- hexagonal molybdenum ditelluride in P-6m2: HSE06 + spin-orbit coupling undoped carriers of each sign (600 K) 2e+15 per cm³, undoped carriers of each sign (900 K) 2e+17 per cm³
- Ag2InBSe4 in I-4: HSE06 + spin-orbit coupling undoped carriers of each sign (900 K) 4.3e+15 per cm³
- tetragonal Ag2CaO4 in I41/a: r2SCAN + spin-orbit coupling (remark: The undoped crystal's own electrons and holes change the coefficient by 10 μV/K or more up to 10¹⁸ per cm³ at 900 K, and the second set's often at heavier doping and lower temperature too. Those values hang on the gap, and on giving electrons and holes the same relaxation time. r2SCAN usually makes a gap too narrow. HSE06 gives these bands a gap of 2.48 eV) undoped carriers of each sign (900 K) 3.1e+17 per cm³
- cubic Ga4Cr in Im-3m: r2SCAN + spin-orbit coupling (remark: The undoped crystal's own electrons and holes change the coefficient by 10 μV/K or more up to 10²¹ per cm³ at 300 K, up to 10²¹ at 600 K and up to 10²¹ at 900 K, and the second set's often at heavier doping and lower temperature too. Those values hang on the overlap, and on giving electrons and holes the same relaxation time. HSE06 gives these bands no gap) undoped carriers of each sign (300 K) 2.3e+20 per cm³, undoped carriers of each sign (600 K) 2.7e+20 per cm³, undoped carriers of each sign (900 K) 3.3e+20 per cm³
- rhombohedral Hg5Te4S in R3m: HSE06 + spin-orbit coupling undoped carriers of each sign (300 K) 2.5e+18 per cm³, undoped carriers of each sign (600 K) 8.4e+18 per cm³, undoped carriers of each sign (900 K) 1.9e+19 per cm³
- half-Heusler RhThSb: HSE06 + spin-orbit coupling undoped carriers of each sign (600 K) 1.2e+15 per cm³, undoped carriers of each sign (900 K) 1.3e+17 per cm³